Calculated properties

| crystal | space group | system | method | result |
|---|---|---|---|---|
| Sr4Bi2O | I4mm | Ge on Bi's site | the study of a defect (r2SCAN+rVV10, against HSE06's band edges, with one trapped carrier's self-interaction removed) | defect formation energy E_f (EF at midgap, most favorable chemical potentials) 0.28 eV |
| AgZnInSe₃ | Cm | Naᵢ center | the study of a defect (r2SCAN+rVV10, against HSE06's band edges) | defect formation energy E_f (EF at midgap, most favorable chemical potentials) 1.08 eV; midgap interstitial formation energy E_form relative to the elemental phase -0.98 eV |
| CaTi₂O₅ | Pmmn | Zn_Ti center | the study of a defect (r2SCAN, against HSE06's band edges) | defect formation energy E_f (EF at midgap, most favorable chemical potentials) 2.54 eV; defect formation energy E_f (most stable site, EF at mid-gap, growth conditions favoring the defect) 2.54 eV |
| Cu2ZnGeTe4 | I-4 | interstitial Ni | the study of a defect (r2SCAN, against HSE06's band edges) | defect formation energy E_f (EF at midgap, most favorable chemical potentials) 1.58 eV; midgap interstitial formation energy E_form relative to the elemental phase 1.09 eV |
| Se₂S₇ | C2 | As_Se center | the study of a defect (r2SCAN+rVV10, against HSE06's band edges) | defect formation energy E_f (EF at midgap, most favorable chemical potentials) 1.17 eV |
| MgAl₂GeN₄ | I4̄2m | Seᵢ center | the study of a defect (r2SCAN, against HSE06's band edges) | defect formation energy E_f (EF at midgap, most favorable chemical potentials) 9.51 eV; midgap interstitial formation energy E_form relative to the elemental phase 7.44 eV |
| InAlSi₂Se₆ | P4/mbm | Hᵢ center | the study of a defect (r2SCAN+rVV10, against HSE06's band edges, with one trapped carrier's self-interaction removed) | defect formation energy E_f (EF at midgap, most favorable chemical potentials) 1.38 eV |
| Sc2SiO5 | P21/c | interstitial Cu | the study of a defect (r2SCAN, against HSE06's band edges) | defect formation energy E_f (EF at midgap, most favorable chemical potentials) 2.70 eV; E_f(Cu_i) at EF = E_VBM + Eg/2 with μ_Cu at its elemental value 2.70 eV |
| C₆H₄B₂N₂SeCl₆ | C2/c | Sb_Se center | the study of a defect (r2SCAN+rVV10, against HSE06's band edges) | defect formation energy E_f (EF at midgap, most favorable chemical potentials) 2.42 eV |
| MgB₉N | R3̄m | P_N center | the study of a defect (r2SCAN, against HSE06's band edges) | defect formation energy E_f (EF at midgap, most favorable chemical potentials) 1.74 eV; defect formation energy E_f (most stable site, EF at mid-gap, growth conditions favoring the defect) 1.74 eV |
| NaDyS₂ | R3̄m | P_S center | the study of a defect (r2SCAN+rVV10, against HSE06's band edges) | defect formation energy E_f (EF at midgap, most favorable chemical potentials) 1.28 eV |
| AuI | P3₂21 | Hᵢ center | the study of a defect (r2SCAN+rVV10, against HSE06's band edges, with one trapped carrier's self-interaction removed) | defect formation energy E_f (EF at midgap, most favorable chemical potentials) 1.59 eV |
| dolomite-type SrSn(BO₃)₂ | R3̄ | Sᵢ center | the study of a defect (r2SCAN, against HSE06's band edges) | defect formation energy E_f (EF at midgap, most favorable chemical potentials) 3.95 eV; midgap interstitial formation energy E_form relative to the elemental phase 3.71 eV |
| Ag₂Ga₂SeS₃ | C2 | As_Se center | the study of a defect (r2SCAN, against HSE06's band edges) | defect formation energy E_f (EF at midgap, most favorable chemical potentials) 0.95 eV; defect formation energy E_f (most stable site, EF at mid-gap, growth conditions favoring the defect) 0.95 eV |
| moissanite-6H (SiC) | - | Mn_Si center | the study of a defect (r2SCAN, against HSE06's band edges) | defect formation energy E_f (EF at midgap, most favorable chemical potentials) 2.53 eV |
| Ca₂Ge₇O₁₆ | P4̄b2 | Siᵢ center | the study of a defect (r2SCAN, against HSE06's band edges) | defect formation energy E_f (EF at midgap, most favorable chemical potentials) 2.29 eV; midgap interstitial formation energy E_form relative to the elemental phase -1.37 eV |
| NaCl-type SrO | - | Hᵢ center | the study of a defect (r2SCAN, against HSE06's band edges) | defect formation energy E_f (EF at midgap, most favorable chemical potentials) 1.12 eV |
| AgGaAl₂S₅ | P2₁ | P_S center | the study of a defect (r2SCAN, against HSE06's band edges, with one trapped carrier's self-interaction removed) | defect formation energy E_f (EF at midgap, most favorable chemical potentials) 0.29 eV |
| Li₂BaMgTe₃ | C2/m | Sb_Te center | the study of a defect (r2SCAN, against HSE06's band edges) | defect formation energy E_f (EF at midgap, most favorable chemical potentials) 1.08 eV |
| As₂Te₂Se | R3̄m | Clᵢ center | the study of a defect (r2SCAN+rVV10, against HSE06's band edges) | defect formation energy E_f (EF at midgap, most favorable chemical potentials) 1.67 eV; midgap interstitial formation energy E_form relative to the elemental phase 0.47 eV |
| ZnBeTe₂ | I4̄2d | As_Te center | the study of a defect (r2SCAN, against HSE06's band edges) | defect formation energy E_f (EF at midgap, most favorable chemical potentials) -0.15 eV |
| MgGa₂GeN₄ | I4̄2m | Fᵢ center | the study of a defect (r2SCAN, against HSE06's band edges, with one trapped carrier's self-interaction removed) | defect formation energy E_f (EF at midgap, most favorable chemical potentials) 5.28 eV; E_f(F_i) at EF = E_VBM + Eg/2 with μ_F at its elemental value -0.07 eV |
| rock-salt MgS | Fm-3m | Cu on Mg's site | the study of a defect (r2SCAN, against HSE06's band edges) | defect formation energy E_f (EF at midgap, most favorable chemical potentials) 0.67 eV |